DFT results

When ReOsAl3Si in P4/mmm is calculated with r²SCAN, the cell volume V (Z = 2) is 163.9 Å³ and the volume per atom is 13.66 Å³.
When rhombohedral La2CoNiO6 in R-3 is calculated with r²SCAN+rVV10, the cell volume V (hexagonal axes) is 336.9 Å³ and the number of formula units Z is 3.
When Sc8MgAg2 in C2/m is calculated with r²SCAN, the cell volume V (Z = 2) is 503.6 Å³ and the volume per atom is 22.89 Å³.
When orthorhombic Ni8SnGeSi6 in Amm2 is calculated with GGA-PBEsol, the cell volume V is 389.1 Å³, the number of atoms in the cell is 32 and the volume per atom is 12.16 Å³.
We ran vdW-DF2 on tetragonal Ga2SiS in I-42d and found that its cell volume V is 384.5 Å³ and its number of formula units Z is 4.
When monoclinic InSbSe3 in C2/m is calculated with PBE+D3(BJ), the cell volume V is 510.7 Å³, the number of atoms in the cell is 20 and the volume per atom is 25.53 Å³.
When ilmenite (iron titanium trioxide) is calculated with r²SCAN+rVV10, the cell volume V (hexagonal axes, 30 atoms) is 305.4 Å³.
When cubic Ti2MoAl in Fm-3m is calculated with AM05, the cell volume V (Z = 4) is 249.3 Å³.
We ran r²SCAN on TaW5 in C2/m and found that its cell volume V (12 atoms) is 194.3 Å³.
We ran r²SCAN on Hf2Mo2CN3 in P4/mmm and found that its cell volume V (Z = 1) is 87.74 Å³.
We ran r²SCAN on cubic RbFeN2 in Fd-3m and found that its cell volume V is 497.0 Å³ and its number of atoms in the cell is 32.
We ran r²SCAN on rhombohedral magnesium tin nitride in R-3m and found that its cell volume V (hexagonal axes) is 134.3 Å³ and its number of atoms in the cell is 12.
We ran HSE06 on monoclinic Ti8Si2C3N in Cm and found that its cell volume V (Z = 2) is 345.6 Å³.
When monoclinic Cu3IrO5 in P2_1 is calculated with r²SCAN, the cell volume V is 736.6 Å³, the number of formula units Z is 8 and the volume per atom is 10.23 Å³.
We ran HSE06 on tetragonal Zn2InPN4 in I-4 and found that its cell volume V (16 atoms) is 185.0 Å³ and its volume per atom is 11.56 Å³.
We ran AM05 on B20 iron monogermanide in P2_13 and found that its cell volume V (Z = 4) is 96.56 Å³ and its volume per atom is 12.07 Å³.
We ran r²SCAN on rhombohedral copper diselenide in R-3m and found that its cell volume V (hexagonal axes, 9 atoms) is 186.3 Å³.
When monoclinic Tl4OTe in P2_1/m is calculated with r²SCAN+rVV10, the cell volume V (Z = 2) is 362.2 Å³.
When TiV4Ga in Cmmm is calculated with r²SCAN, the cell volume V (Z = 2) is 174.2 Å³.
We ran PBE+U on monoclinic GdMoO4F in P2_1/c and found that its cell volume V (28 atoms) is 417.5 Å³.
We ran PET-OMat-S (machine-learned potential) on orthorhombic Au4Pt3 in Imm2 and found that its cell volume V (14 atoms) is 236.0 Å³ and its volume per atom is 16.85 Å³.
We ran r²SCAN on hexagonal ZrV4S8 in P6_3/mmc and found that its cell volume V (26 atoms) is 462.8 Å³ and its volume per atom is 17.80 Å³.
When trigonal ZrMo3S5Te3 in P3m1 is calculated with rev-vdW-DF2, the cell volume V is 253.1 Å³, the number of formula units Z is 1 and the volume per atom is 21.09 Å³.
When tetragonal TiV5Cr2 in I4/mmm is calculated with MACE-MPA-0 (machine-learned potential), the cell volume V (16 atoms) is 211.5 Å³.